Computed values

| formula | symmetry | method | theoretical smallest vertical QP gap minus fundamental QP gap (G₀W₀ without e–h interaction) [eV] |
|---|---|---|---|
| SrWN3 | P1, no. 1 | G0W0@r²SCAN | 0.22 |
| GaGeO3 | P-31m | G0W0@r²SCAN | 0.07 |